Pb4SeSnTe4 [I4/mmm, tetragonal] by SCAN+rVV10 -> cell volume V (20 atoms) 651.8 Å³
Al4As3Bi [P3m1] by AM05 -> unit cell volume (Z = 1) 200.4 Å³
Cs3O4RbSTe [Pmc21, orthorhombic] by HSE06 hybrid DFT -> unit cell volume (Z = 2) 592.4 Å³
CuIrPt [P3m1, trigonal] by PET-OMat-S (machine-learned potential) -> unit cell volume (3 atoms) 42.39 Å³, volume per atom 14.13 Å³
CsF6Fe [R-3m, rhombohedral] by B3LYP -> cell volume (hexagonal axes, Z = 3) 451.8 Å³
forsterite (Mg2O4Si) by GGA-PBE -> unit cell volume 299.6 Å³, number of atoms in the cell 28
Nd3TaN4 [C2/c] by r2SCAN meta-GGA -> unit cell volume 477.1 Å³, number of formula units Z 4, volume per atom 14.91 Å³
Ge3Si [P-3m1] by PET-OMAD-S (machine-learned potential) -> unit cell volume (8 atoms) 175.7 Å³
Cd3MgTe4 [P-43m, cubic] by PBEsol+D3(BJ) -> volume of the conventional unit cell 266.6 Å³, number of formula units Z 1, volume per atom 33.33 Å³
AsIn3PSb [Imm2, orthorhombic] by PET-OMAD-S (machine-learned potential) -> volume of the conventional unit cell (12 atoms) 350.7 Å³
CdI6Mg2 [C2/m, monoclinic] by PET-OMat-S+D3(BJ) (machine-learned potential) -> volume of the unit cell (Z = 2) 618.7 Å³
BN [F-43m, cubic] by DFT-LDA -> cell volume V 45.95 Å³, number of formula units Z 4
AlGeLa [I41md, tetragonal] by GGA-PBE -> unit cell volume 286.4 Å³, number of atoms in the cell 12
TaSbO5 [I4mm] by PBEsol+U -> cell volume 263.1 Å³, number of formula units Z 2
CuHg [R-3m, rhombohedral] by HSE06 hybrid DFT -> unit cell volume (hexagonal axes, Z = 3) 98.99 Å³, volume per atom 16.50 Å³
K2NiF4-type Ca2GeO4 by GGA-PBEsol -> volume of the conventional unit cell 163.1 Å³, number of atoms in the cell 14
Mg2N3Nb [Cmcm, orthorhombic] by HSE06+D3 -> unit cell volume 282.7 Å³, number of atoms in the cell 24, volume per atom 11.78 Å³
HLi2PS4 [P1, triclinic] by MACE-MPA-0 (machine-learned potential) -> conventional cell volume (Z = 1) 155.1 Å³, volume per atom 19.39 Å³
MoSn2 [P6222, hexagonal] by r2SCAN meta-GGA -> cell volume V 175.2 Å³, number of atoms in the cell 9
wurtzite GaP [P63mc] by PBE+D4 -> unit cell volume 80.08 Å³, number of formula units Z 2
BaFe4O7 [P63/m] by r2SCAN+U -> conventional cell volume 319.4 Å³, number of formula units Z 2
AuCoO2 [P63/mmc, hexagonal] by r2SCAN meta-GGA -> conventional cell volume 87.59 Å³, number of formula units Z 2
Gd5O4(SeO3)2Br3 [C2/m] by r2SCAN meta-GGA -> unit cell volume 693.6 Å³, number of formula units Z 2
Ga3O6Sc [R-3, rhombohedral] by MACE-MPA-0 (machine-learned potential) -> cell volume V (hexagonal axes) 651.4 Å³, number of atoms in the cell 60